Calculated properties

Calculations on Ni7 Pd1 Si8 (P-1) with r2SCAN yield an elastic shear modulus of 84.3 GPa, a tensile modulus of 219 GPa, a Poisson ratio of 0.30, a calculated density of 6.27 g/cm³, an inverse volume compressibility of 178 GPa and a universal anisotropy of 1.8.